Computed values

compound	symmetry	theory	result
BaAu2F12	P-4m2	r2SCAN+rVV10	E_vac − E_CBM (monolayer) 7.74 eV; monolayer thickness between outermost atomic centers 7.88 Å; strain ε of the layer when freed from the bulk -7.2 %; interlayer d-spacing of the bulk 6.51 Å; closest atomic contact between neighboring layers 2.69 Å
LiSnI3	Cmc2_1	r2SCAN+rVV10	E_vac − E_CBM (monolayer) 3.56 eV; monolayer thickness between outermost atomic centers 8.60 Å; interlayer d-spacing of the bulk 11.53 Å; closest atomic contact between neighboring layers 4.21 Å